DFT results

NH4BPO4F (P213) by r2SCAN -> gap slope with pressure 105 meV/GPa, computed gap slope with log volume -5.53 eV, computed least direct gap slope with log volume -5.52 eV, hydrostatic bulk modulus 52.5 GPa
VCr5Ga2 (P-4m2) by r2SCAN -> mean Bader charge (V) 0.70 e, mean Bader charge (Cr) 0.14 e, mean Bader charge (Ga) -0.69 e